Computed values

Sc-Ag-Al compound ScAgAl (P$\bar{6}$m2, no. 187); DFT-r2SCAN; shear modulus 52.3 GPa; Young's modulus 132 GPa; Poisson ratio 0.26; density 5.30 g/cm³; hydrostatic bulk modulus 88.1 GPa; universal anisotropy index 0.21
orthorhombic BaCu$_{2}$Se$_{2}$; DFT-r2SCAN; shear modulus 30.7 GPa; Young's modulus 79.4 GPa; Poisson ratio 0.29; density 6.47 g/cm³; hydrostatic bulk modulus 63.0 GPa; universal anisotropy index 0.23
UIrAl (P-62m); DFT-r2SCAN; shear modulus 54 GPa; Young's modulus 144 GPa
RbV4O8 (C2/m); r2SCAN+U; shear modulus 64 GPa; Young's modulus 168 GPa
barium antimonide BaSb (P$\bar{6}$2m, no. 189); r2SCAN+rVV10; shear modulus 15.4 GPa; Young's modulus 39.7 GPa; Poisson ratio 0.29; density 5.02 g/cm³; hydrostatic bulk modulus 31.2 GPa; universal anisotropy index 0.38
MgGa12Al6 (R-3); DFT-r2SCAN; shear modulus 8.7 GPa; Young's modulus 24.9 GPa; Poisson ratio 0.44; density 5.24 g/cm³; hydrostatic bulk modulus 66.1 GPa; universal anisotropy index 2.1
Fe-Rh-Al compound FeRh$_{3}$Al$_{4}$ (Im$\bar{3}$m, no. 229); DFT-r2SCAN; shear modulus 125 GPa; Young's modulus 310 GPa
La5Pd2O12 (C2/m); DFT-r2SCAN; shear modulus 51.9 GPa; Young's modulus 138 GPa; Poisson ratio 0.33; density 6.27 g/cm³; hydrostatic bulk modulus 134 GPa; universal anisotropy index 0.20